Computed values

Within r²SCAN, monoclinic Lu$_{8}$Y$_{7}$MoO$_{18}$(O$_{2}$)$_{7}$ (Cm) is found to have a conventional cell volume (96 atoms) of 1187 Å³ and a volume per atom of 12.36 Å³.
Within r²SCAN, Ca2WTeO8 (Pnc2) is found to have a conventional cell volume of 329.3 Å³ and a number of atoms in the cell of 24.